First-principles data

| Crystal | Symmetry | System | Method | Surface energy [J/m2] |
|---|---|---|---|---|
| Ba2AlGe | Pmmn, No. 59 | (001) surface | r2SCAN+rVV10 | 0.36 |